DFT results

## ordered Li2TiSn0.5Si0.5O5 (space group P-4m2)
SevenNet-l3i5 (machine-learned potential) results
cell volume: 205.9 Å³
number of atoms in the cell: 18

## CdSnAsP (space group I2_12_12_1)
r2SCAN meta-GGA results
cell volume (16 atoms): 430.4 Å³

## Cs2Cd6As5 (space group R-3m)
r2SCAN meta-GGA results
unit cell volume (hexagonal axes, Z = 3): 1143 Å³

## Sc3InGa2N6 (space group P3m1)
DFT (PBEsol) results
unit-cell volume (12 atoms): 129.5 Å³

## PbSnSbO6 (space group P312)
r2SCAN meta-GGA results
unit cell volume (Z = 1): 122.4 Å³

## GdNbO4 (space group C2/c)
r2SCAN+rVV10 results
conventional cell volume (Z = 4): 301.2 Å³

## Ti2WNbRu4 (space group P4/mmm)
r2SCAN meta-GGA results
unit cell volume: 119.0 Å³
number of formula units Z: 1

## GeSi5 (space group I-4m2)
AM05 results
cell volume V (12 atoms): 249.2 Å³

## ordered Sr2PCl0.5Br0.5 (space group P2/m)
PET-OMAD-S (machine-learned potential) results
unit cell volume: 238.6 Å³
number of atoms in the cell: 8
volume per atom: 29.83 Å³

## NaBaCa (space group P4/nmm)
r2SCAN+rVV10 results
unit cell volume: 290.4 Å³
number of formula units Z: 2

## Ta2NbVN4 (space group Pmm2)
TM results
unit cell volume (8 atoms): 82.38 Å³

## witherite (BaCO3)
r2SCAN meta-GGA results
conventional cell volume (20 atoms): 309.8 Å³

## Na3AlH6 (space group R-3)
DFT (PBEsol) results
cell volume V (hexagonal axes, Z = 3): 338.7 Å³

## AgGePSe (space group R3m)
OFR2 results
cell volume (hexagonal axes): 271.4 Å³
number of formula units Z: 3

## SrZnGa2S5 (space group P2_1)
r2SCAN meta-GGA results
cell volume (Z = 4): 847.4 Å³

## YNi2B2 (space group C2/c)
r2SCAN+rVV10 results
volume of the unit cell: 238.6 Å³
number of formula units Z: 4

## Zr2AuAg (space group P4/mmm)
DFT-LDA results
volume of the unit cell (Z = 1): 73.71 Å³

## MoPt6Pd (space group P4/mmm)
HSE06 hybrid DFT results
cell volume V: 120.2 Å³
number of atoms in the cell: 8

## β-GeS2 (space group P2_1/c)
r2SCAN+rVV10 results
cell volume V: 1240 Å³
number of formula units Z: 16
volume per atom: 25.83 Å³

## In2GaAs3 (space group Imm2)
DFT (PBEsol) results
volume of the conventional unit cell: 315.0 Å³
number of atoms in the cell: 12

## ordered ScTe1.75Se0.25 (space group P1)
r2SCAN meta-GGA results
unit cell volume (12 atoms): 363.7 Å³

## KFeF4 (space group R-3m)
r2SCAN meta-GGA results
unit cell volume (hexagonal axes, 54 atoms): 850.0 Å³

## SnPtS2Se2 (space group P-3m1)
rVV10 results
remark: doubtful: it relaxed to a cell whose proportions differ from the given one's by over 8%
cell volume (Z = 1): 137.0 Å³
volume per atom: 22.84 Å³

## Rh5Ge3 (space group Cmmm)
r2SCAN meta-GGA results
conventional cell volume (16 atoms): 223.1 Å³